{"compound": "ZnC2N2S2", "space_group": "C2/m", "method": "LDA", "minimum optical phonon frequency ω_min at the Γ point (imaginary modes negative) [cm⁻¹]": -50.32}